First-principles data

Compound, Symmetry, System, Functional, Remark, Result
SrIrSi2, Cmcm, "(010) surface, ending in half a plane of Sr over Ir and, on the other side, ending in half a plane of Sr over Si", r2SCAN, -, mean specific surface energy 1.36 J m-2; mean tensile surface stress averaged over in-plane directions 2.0 N/m
Ti2PtBa4O10, Cmce, "Vac_Ba, 8f site at (0, 0.23, 0.1), most favorable growth conditions for the defect", r2SCAN with HSE06 band edges, further charges may be stable, defect formation enthalpy with the Fermi energy at midgap 0.80 eV
GaYCs2I6, Fm-3m, -, r2SCAN+rVV10, -, electron effective mass mn* (density of states) 2.4 m_0; effective conduction band density of states (300 K) 9.2e+19 cm⁻³; energy separation to the next conduction band 0.00 eV; hole eff. mass 0.59 m_0; effective hole mass for density of states calculations 1.4 m_0; effective density of states in the valence band at 300 K 4e+19 cm⁻³
Ba2LiAgP2, C2/m, -, r2SCAN+rVV10, -, harmonic mean of the directional hole effective masses 0.257 m_0; mixing energy relative to BaAgP and BaLiP in the P63/mmc structure 0.339 meV per atom
BaUO6PF, P2_1/c, -, r2SCAN, -, mh* (∥ a) 3.8 m_0; effective mass of holes in the b direction 16 m_0; hole effective mass mh* normal to the (001) plane 32 m_0
MgK4F6, R-3c, -, r2SCAN+rVV10, -, volume 16.0 Å³ per atom
VTiN2, Fd-3m, -, r2SCAN, -, incompressibility 266 GPa
CoSnCl6, R-3, -, SCAN+rVV10, -, harmonic mean of the directional hole effective masses 3.307 m_0; maximum spin magnetic moment on a single atom 2.586 Bohr magnetons